* SiB₂P₄ (I4̄): r2SCAN+rVV10 magnetic moment 0.00 μB per formula unit
* rubidium chromium sulfide (Rb₄CrS₄) (P4̄3m): PBEsol (remark: another spin order may be lower) net moment 2.00 μB per formula unit
* tantalum nickel osmium boride (Ta₇Ni₆Os₃B₂) (Amm2): PBE total spin moment per formula unit 0.00 μB
* Y₂Mg₂Ru intermetallic (I4/mmm): r2SCAN total magnetic moment per formula unit 0.00 μB
* Fe₃(PO₄)(OH)₆·3H₂O (C2/m): r2SCAN+U+rVV10 (remark: the magnetic order is undecided) net magnetic moment 0.00 μB per formula unit
* HfVF6 (Fm-3m): r2SCAN+U magnetic moment per formula unit 0.00 μB
* Y₂Co₂Ga intermetallic (Cmmm): r2SCAN (remark: other calculations of this phase find no net moment) total magnetic moment 1.91 μB/formula unit
* FeNi₂ intermetallic (C2/m): r2SCAN total magnetic moment per formula unit 4.45 μB
* lanthanum nitride (La₈N₅) (C2/m): r2SCAN net magnetic moment per formula unit 0.00 μB
* Sr₂BaSi₃N₆ (P2₁/c): r2SCAN+rVV10 net magnetic moment 0.00 μB per formula unit
* cadmium tin selenide (CdSn₃Se₇) (R3̄): r2SCAN+rVV10 net magnetic moment 0.00 μB per formula unit
* RuRhNiCo intermetallic (Cmm2): PBEsol (remark: another spin order may be lower) net moment 2.39 μB per formula unit
* cobalt zinc oxide (CoZn₂O₃) (Cm): r2SCAN total spin moment per formula unit 0.00 μB
* Ti₄ReAl₃ intermetallic (I4/mmm): r2SCAN total magnetic moment per formula unit 1.7 μB
* thallium gallium chloride (TlGaCl₄) (I4₁/a): r2SCAN magnetic moment per formula unit 0.00 μB
* LiZrPtZn intermetallic (F4̄3m): PBEsol total spin moment per formula unit 0.00 μB
* Fe₄PtNi intermetallic (Cmmm): r2SCAN (remark: another spin order may be lower) total spin moment 12.62 μB/formula unit
* SnGeSi₂ (R32): r2SCAN net moment per formula unit 0.00 μB
* MnNi₄Ga₃ intermetallic (R3̄m): HSE03 total spin moment per formula unit 4.89 μB
* barium strontium nickel phosphide (BaSrNi₄P₄) (P4/mmm): r2SCAN magnetic moment per formula unit 0.00 μB
* barium lutetium copper oxide (Ba₂LuCuO₄) (P4/mmm): r2SCAN net magnetic moment 0.00 μB/formula unit
* LiGeIrO₄ (Imma): PBEsol net moment 0.00 μB/formula unit
* TiMnPt₂ intermetallic (P4/mmm): PBEsol net magnetic moment 2.71 μB/formula unit
* palladium vanadium selenide (Pd₂VSe₆) (P3̄m1): r2SCAN (remark: the magnetic order is undecided) magnetic moment 1.10 μB/formula unit